Calculated properties

formula  symmetry  theory  remark  result
Fe2BiSb3F16  Cm  PET-OMat-S (machine-learned potential)  -  volume of the unit cell 687.5 Å³; number of atoms in the cell 44; volume per atom 15.63 Å³
ZrPtSe4 (zirconium platinum selenide)  P2/m, #10  PBE+D3(BJ)  -  cell volume V (6 atoms) 133.3 Å³; volume per atom 22.22 Å³
Si2GeSn  P3m1, #156  GFN1-xTB (tight binding)  -  conventional cell volume 99.63 Å³; number of formula units Z 1
Cu3TaSe3S  R3m  PET-OMat-S (machine-learned potential)  -  conventional cell volume (hexagonal axes) 545.1 Å³; number of formula units Z 3
Zr-Nb-Bi compound ZrNbBi  I4/mmm, #139  r²SCAN+rVV10  -  unit cell volume (12 atoms) 266.5 Å³
BeSiF6  Imm2, #44  r2SCAN meta-GGA  -  unit cell volume (Z = 2) 181.4 Å³
Sc-Hf-Ni compound Sc4HfNi5  P4/mmm, #123  SG4  -  unit cell volume 154.5 Å³; number of atoms in the cell 10
WZ InP  -  GFN1-xTB (tight binding)  -  conventional cell volume (Z = 2) 106.8 Å³
PrNiSi (praseodymium nickel silicide)  I4_1md, #109  GGA-PBEsol  -  unit cell volume (Z = 4) 219.1 Å³
Ac-Ag-In compound Ac6AgIn2  P-62m, #189  r2SCAN meta-GGA  -  unit cell volume (9 atoms) 340.6 Å³
Cs2TeO4  P4_122, #91  r2SCAN meta-GGA  -  cell volume 606.5 Å³; number of formula units Z 4
gamma-CuBr  -  r2SCAN meta-GGA  -  unit-cell volume 180.9 Å³; number of formula units Z 4
K2PuTa2O7  I4/mmm  r2SCAN meta-GGA  -  unit cell volume (24 atoms) 344.6 Å³
AgNi2IO6  R3  HSE06 hybrid DFT  not the ground state  unit-cell volume (hexagonal axes) 348.5 Å³; number of atoms in the cell 30
Ag2BrCl  P4/mmm  r²SCAN+rVV10  -  conventional cell volume 88.92 Å³; number of formula units Z 1
spinel CoCr2O4  Fd-3m, #227  revPBE  -  conventional cell volume (Z = 8) 597.0 Å³
B5P3AsSb  R3m, #160  r2SCAN meta-GGA  -  unit cell volume (hexagonal axes) 399.5 Å³; number of atoms in the cell 30
InAlN2 (indium aluminum nitride)  Pna2_1, #33  GGA-PBE  -  unit-cell volume 208.5 Å³; number of formula units Z 4; volume per atom 13.03 Å³
Ca5Ac2  I4/mmm  r2SCAN meta-GGA  -  cell volume (14 atoms) 617.1 Å³
Nb-Al-Mo compound Nb2AlMo  Fm-3m, #225  MS1  -  cell volume (Z = 4) 267.1 Å³
Na4BaSb2 (sodium barium antimonide)  R-3m, #166  PET-MAD-S 1.6 (machine-learned potential)  -  unit cell volume (hexagonal axes, Z = 3) 663.1 Å³
Nb4CoPt3Si4 (niobium cobalt platinum silicide)  Pm, #6  r2SCAN meta-GGA  -  unit-cell volume 176.1 Å³; number of atoms in the cell 12
BaMoPO6  P312  r2SCAN meta-GGA  not the ground state  cell volume (9 atoms) 123.1 Å³
Mn3Sn2Ge3As6  I-4, #82  GGA-PBE  -  conventional cell volume 1189 Å³; number of formula units Z 4